crystal & space group & functional & formation energy from the elements [eV atom⁻¹] \\
\hline
K2U2TiSe6 (potassium uranium titanium selenide) & C2/m & r2SCAN+rVV10 & -1.53 \\